DFT results

With r²SCAN+rVV10, we obtain for PbS2 in I4/mcm a density of 6.42 g/cm³, an energy above competing phases of 27 meV/atom and a cohesive energy of 3.51 eV/atom.
Calculations on MgHg3Te4 in No. 160 with HSE06 hybrid DFT yield a calculated band gap of 0.4 eV.
With SevenNet-l3i5 (machine-learned potential), we obtain for BaMg2O3 in P-3m1 a lowest optical phonon at the zone centre (negative if imaginary) of 95.11 cm⁻¹.
Calculations on Ge at the Te position (Ge(Te)) in beryllium telluride (BeTe) in No. 216 (1 in 27) with r2SCAN meta-GGA (remark: doubtful) yield a substitution energy of 3.5 eV.
Calculations on Te vacancy (V(Te)) diffusion in In5Te6 in No. 12 (path: the easiest) with r²SCAN+rVV10 on a learned potential's paths yield a migration barrier of 1.41 eV.
Calculations on SnSb2O6 in C2/c (-0.8% biaxial strain in the (001) plane) with HSE06 hybrid DFT yield a calculated smallest direct gap of 0.378 eV.
Calculations on TaCo5 in No. 65 with DFT (PBEsol) yield a density of states within about 0.4 eV of the Fermi level of 1.125 states/eV per atom, a spin polarisation near the Fermi level of -32.70 % and a largest spin moment on one atom of 1.225 μB.
With SOGGA, we obtain for Hf3Pd in No. 223 a formation energy of -0.3 eV/atom.
With r2SCAN meta-GGA, we obtain for CaPtCuAl5 in No. 44 a plasma frequency of 5.11 eV, a rms Fermi velocity of 8.59 ×10⁵ m/s, a resistivity times mean free path of 16.8 ×10⁻¹⁶ Ω m², a lowest plasma frequency of 4.69 eV, a highest plasma frequency of 5.57 eV and a resistivity times mean free path along best axis of 14.2 ×10⁻¹⁶ Ω m².
Calculations on YPt2Zn in No. 123 with HSE06 hybrid DFT yield a density of states within about 0.4 eV of the Fermi level of 0.196 states/eV per atom.
With r²SCAN+rVV10, we obtain for Tl2SmHoS4 in No. 10 a distance to the next valence band of 0.76 eV.
Calculations on Ag2As3 in No. 12 with r²SCAN + SOC (remark: The undoped crystal's own electrons and holes change the coefficient by 10 μV/K or more up to 10¹⁹ per cm³ at 600 K and up to 10²⁰ at 900 K, and the second set's often at heavier doping and lower temperature too. Those values, of which some even have their sign reversed, hang on the gap, and on giving electrons and holes the same relaxation time. r2SCAN usually makes a gap too narrow. HSE06 gives these bands a gap of 0.75 eV) yield a undoped conductivity over relaxation time (third, 300 K) of 0.00060 ×10¹⁸ per Ω m s, a undoped conductivity over relaxation time (third, 600 K) of 0.10 ×10¹⁸ per Ω m s and a undoped conductivity over relaxation time (third, 900 K) of 0.77 ×10¹⁸ per Ω m s.
With r²SCAN + SOC, we obtain for Ba2GeP2 in P21/c (remark: The undoped crystal's own electrons and holes change the coefficient by 10 μV/K or more up to 10¹⁸ per cm³ at 600 K and up to 10¹⁹ at 900 K, and the second set's often at heavier doping and lower temperature too. Those values, of which some even have their sign reversed, hang on the gap, and on giving electrons and holes the same relaxation time. r2SCAN usually makes a gap too narrow. HSE06 gives these bands a gap of 0.94 eV) a undoped carriers of each sign (600 K) of 1.7e+17 per cm³ and a undoped carriers of each sign (900 K) of 3.3e+18 per cm³.
With r²SCAN with HSE06 band edges, we obtain for RuAl on SiGe(001) (remark: this method failed its lab check) an electron barrier of 0.74 eV and a hole barrier of 0.29 eV.
Calculations on Ti5Ni4Ru in No. 123 with r2SCAN meta-GGA yield a volume of 14 Å³/atom.
With r²SCAN+SOC, we obtain for the (110) surface of TaV4Mo5 in P4/mmm (8.7 Å film) (remark: doubtful: it includes the strain energy of another functional's geometry) a surface energy of 2.8 J/m2.
With HSE06 hybrid DFT, we obtain for the (1 0 0) facet of Na4LiI5 in No. 71 (8.9 Å film) a calculated smallest direct gap of 4.297 eV.
Calculations on Rb2NaInBr4 in No. 10 with DFT (PBEsol) yield a formation energy of -1.5 eV/atom.
With MACE-MPA-0 (machine-learned potential), we obtain for 8H-zinc sulfide (-3.6% biaxial strain in the (10-10) plane, other dimensions held) a lowest optical phonon at the zone centre (negative if imaginary) of 29.96 cm⁻¹.
Calculations on Hf2InN in P63/mmc (+3% biaxial strain in the (11-20) plane, other dimensions held) with HSE06 hybrid DFT (remark: without LO-TO splitting) yield a highest zone-center phonon frequency of 519 cm-1.
Calculations on Ge (110) with a ScAlN2 (110) [wurtzite (10-10)] overlayer with r²SCAN+rVV10 with HSE06 band edges yield a valence offset (film less substrate) of -2.53 eV and a conduction offset (film less substrate) of 1.01 eV.
Calculations on Mg8Sn3Ge in No. 221 with r2SCAN meta-GGA yield a field gradient Vzz (Mg) of 0.033 ×10²¹ V/m², a field gradient's asymmetry (Mg) of 0.00, a quadrupole coupling size (Mg) of 0.156 MHz, a highest NQR line (Mg) of 0.047 MHz, a field gradient Vzz (Sn) of -2.81 ×10²¹ V/m² and a field gradient's asymmetry (Sn) of 0.00.
Calculations on F at the S position (F(S)) in InSbS in No. 12 with HSE06 hybrid DFT (remark: further charges may be stable) yield a transition level above valence band (+1/-1) of 0.98 eV and a transition level below conduction band (+1/-1) of 0.43 eV.
Calculations on CuAlSeS in No. 24 with ensemble Monte Carlo (on r²SCAN's valleys corrected by HSE06) yield a fall of the electrons' velocity between the field of its maximum and twice that field of 14 %, a maximum drift velocity of electrons of 1.47 10⁷ cm/s, a field at which electrons reach 90% of their maximum velocity of 36 kV/cm, an electron mobility along the field by Monte Carlo of 730 cm²/(V s), a mean energy of electrons at 100 kV/cm of 0.324 eV and a mean velocity of electrons over their first 50 nm at 100 kV/cm of 1.88 10⁷ cm/s.
With r²SCAN+rVV10, we obtain for P63/mmc V2GaC(0001) on R3m InGaZnO4(11-20) (remark: this method failed a lab check: work of separation) a work of separation of 3.31 J/m².
Calculations on Cu3P4S3Br3 in No. 62 with r2SCAN meta-GGA yield an energy above hull of 14 meV/atom, a cohesive energy of 3.26 eV/atom and a density of 3.51 g/cm³.
With r2SCAN meta-GGA, we obtain for AcSnRuO6 in P-31c a formation energy of -2.1 eV/atom.
Calculations on CaMnCoAs2 in No. 8 with r2SCAN meta-GGA (remark: metallic, and in good metals electrons carry most of the heat) yield a bulk over shear modulus of 2.26, a longitudinal sound speed of 4.21 km/s, a transverse sound speed of 2.22 km/s, a mean sound speed of 2.49 km/s, a Debye temperature of 272 K and a minimum lattice thermal conductivity of 0.65 W/(m K).
With r²SCAN+rVV10 shifted to the HSE06 gap, we obtain for C8H8ClNO2 in No. 4 a refractive index at long wavelengths of 1.79, an electronic permittivity of 3.22, a refractive index at 589 nm of 1.86, a birefringence at long wavelengths of 0.372, a birefringence at 589 nm of 0.427 and a Abbe number of 15.
Calculations on Ti2Te3 in No. 148 with DFT (PBEsol) yield a formation energy of -0.8 eV/atom.
With HSE06 hybrid DFT, we obtain for Na2TaNbN4 in No. 10 a calculated least direct gap of 1.99 eV, a calculated band gap with spin-orbit coupling of 1.94 eV and a calculated least direct gap with spin-orbit coupling of 1.94 eV.
Calculations on SrPt3Ga2 in P6/mmm with r2SCAN meta-GGA yield a calculated band gap of 0.0 eV.